| compound | symmetry | method | result |
|---|---|---|---|
| RbHg3Cd3GeAs3S12 | R3 | r²SCAN+rVV10 | ρ 4.87 g cm⁻³; cohesive energy (E_coh) 2.95 eV atom⁻¹ |
| monoclinic TaAg2Pt2 intermetallic | Cm | optB86b-vdW | mean atomic volume 16.2 Å3/atom |